## Zn7Au3Ag2 (P2/m)
DFT (r2SCAN) results
Fermi-level density of states: 0.22 per eV per atom

## Sn2GaPd4Ca (R-3m)
DFT (r2SCAN) results
Fermi-level density of states: 0.38 per eV per atom

## Sn8RuLa4 (Pmm2)
DFT (r2SCAN) results
Fermi-level density of states: 0.64 per eV per atom

## Pa2SrCl11 (I4/mcm)
r²SCAN+rVV10 results
Fermi-level density of states: 0.80 per eV per atom

## Ba2CeYO6 (P21/c)
DFT (r2SCAN) results
Fermi-level density of states: 0.52 per eV per atom

## AlLa6Se5 (C2/m)
r²SCAN+rVV10 results
Fermi-level density of states: 0.46 per eV per atom

## BiSnZn2Ba (P4/nmm)
r²SCAN+rVV10 results
Fermi-level density of states: 0.25 per eV per atom

## Zr6VTe2 (P-62m)
DFT (r2SCAN) results
Fermi-level density of states: 0.45 per eV per atom

## Rh3Ba2Ge (R-3m)
DFT (r2SCAN) results
Fermi-level density of states: 0.45 per eV per atom

## Rh9Ru2Mn (P-1)
DFT (r2SCAN) results
Fermi-level density of states: 1.11 per eV per atom

## Pd2ScGe3 (I4/mmm)
DFT (r2SCAN) results
Fermi-level density of states: 0.44 per eV per atom

## AlIr4Ca2Si3 (P-4m2)
DFT (r2SCAN) results
Fermi-level density of states: 0.36 per eV per atom

## GaZnPdIr (F-43m)
DFT (r2SCAN) results
Fermi-level density of states: 0.39 per eV per atom

## Al11MnCa (C2/m)
DFT (r2SCAN) results
Fermi-level density of states: 0.40 per eV per atom

## LaCu6P2 (P4/mmm)
DFT (r2SCAN) results
Fermi-level density of states: 0.37 per eV per atom

## Sn3Pt4PdSr2 (P-4m2)
DFT (r2SCAN) results
Fermi-level density of states: 0.50 per eV per atom